Computed values

## ordered ZnSe0.75Te0.25 in Cm
DFT-r2SCAN results
formation enthalpy: -0.75 eV per atom

## LaPdZn2 in Cmcm
DFT-r2SCAN results
ρ × λ (worst axis): 24.7 ×10⁻¹⁶ Ω m²

## TlAgS in Pnma, (101) slab, Ag-terminated, with Tl2S beneath, from the bulk band edges
DFT-HSE06 results
surface ionization potential: 4.52 eV

## full-Heusler Sr2AuBi
r2SCAN+rVV10 results
bulk modulus: 41 GPa

## ordered BeTe0.6Se0.4 in I-4m2
perturbation theory (r2SCAN) results
high-frequency dielectric constant used as input to AMSET: 6.4

## 1T-PdTe2, +1% uniaxial strain along [11-20]
PBEsol+DMFT results
largest screened d-shell local moment in the paramagnetic phase: 0.032 μB
largest instantaneous d-shell magnetic moment: 0.818 μB
mass enhancement m*/m: 1.019

## NaLaVO4 in P4/nmm
SevenNet-0 (machine-learned potential) results
remark: not the ground state
wavenumber of the lowest-lying optical phonon at the Brillouin zone centre (negative if imaginary): 60.27 1/cm

## Y3Cu4Al2 in C2/m
DFT-r2SCAN results
density of states at the Fermi level: 0.64 per eV per atom

## Cu4Au3Al in Immm
DFT-r2SCAN results
Cu 3d electron count per atom (filled states): 9.8
occupied Cu 3d band centre relative to EF: -2.76 eV
Au 5d electron count per atom (filled states): 9.7
occupied Au 5d band centre relative to EF: -5.42 eV
Al 3p electron count per atom (filled states): 2.5
occupied Al 3p band centre relative to EF: -4.73 eV

## IrPd2Al2Pb in P4/nmm
DFT-r2SCAN results
bulk modulus: 79 GPa

## LaPdIn4 in Cmcm
DFT-r2SCAN results
unscreened plasma energy ħω_pl: 4.1 eV
⟨v_F²⟩^(1/2): 0.69 ×10⁶ m/s
sum of the spin-up and spin-down DOS at the Fermi energy: 0.33 per eV per atom
electron-phonon interaction constant λel-ph: 0.36
transport electron-phonon coupling constant: 0.36
phonon energy at 50% of the integrated transport EPC strength λtr: 9.1 meV

## UPtGe in Imm2
DFT-r2SCAN results
optical absorption per unit volume of a small spherical particle in water between 400 and 700 nm: 13 μm²/μm³
optical absorption per unit volume of a small spherical particle in water between 700 and 1350 nm: 4.3 μm²/μm³